Compound & Symmetry & Case & Functional & Result \\
\hline
LiVO$_{2}$(TeO$_{3}$) & P2$_{1}$2$_{1}$2$_{1}$, #19 & Mg substituting for Li ($\mathrm{Mg_{Li}}$) & r²SCAN with HSE06 band edges & E(+/0) - E$_{VBM}$ 2.75 eV; E$_{CBM}$ - E(+/0) 1.27 eV \\
Ce$_{2}$NiRh$_{5}$B$_{2}$ & I4/mmm, #139 & - & PBEsol+SOC & average DOS within approximately ±0.2 eV of the Fermi level 1.698 states/eV per atom; highest spin moment of any atom 0.346 μB; maximum magnitude of the site-projected orbital moment 0.417 μB \\
Au$_{5}$Si$_{2}$Te$_{7}$ & C2, #5 & - & r²SCAN+rVV10 & plasma energy ħω_p 1.99 eV; root-mean-square Fermi velocity 3.73 ×10⁵ m/s; electrical resistivity times electron MFP 50.2 ×10⁻¹⁶ Ω m²; minimum plasma frequency 1.55 eV; ω$_{p}$,max 2.30 eV; ρλ product along the best axis 36.7 ×10⁻¹⁶ Ω m² \\
WCoLa$_{3}$O$_{6}$S$_{3}$ & P6$_{3}$/m, No. 176 & self-trapped hole polaron & r²SCAN & self-trapping energy 0.32 eV; trap level above the valence band edge 0.72 eV; structural distortion energy ΔE$_{dist}$ 0.40 eV; activation energy for hopping 0.08 eV \\